Ba8AgN2 in C2/m, (110) surface, ending in Ba over Ba and N by r2SCAN+rVV10 -> work function 2.4 eV
C$_{12}$H$_{13}$O$_9$Rb in P$\bar{1}$ by r2SCAN+rVV10 -> elastic constant (C44) 10.2 GPa, elastic constant (C55) 13.8 GPa, elastic constant (C66) 15.2 GPa, elastic constant (C14) 2.1 GPa, elastic constant (C15) -3.2 GPa, elastic constant (C16) -8.8 GPa
Ba$_2$SrZr$_2$O$_7$ in I4/mmm by HSE06 -> electronic permittivity 3.94, refractive index 1.99, birefringence 0.015, reflectance below the gap 0.109, electronic polarisability 22.4 Å³ per formula unit
La$_2$Cu$_2$Ga in C2/m, $\mathrm{Au_{Cu}}$, 1 in 14 by mBEEF -> density of states within about 0.4 eV of the Fermi level 0.814 states/eV per atom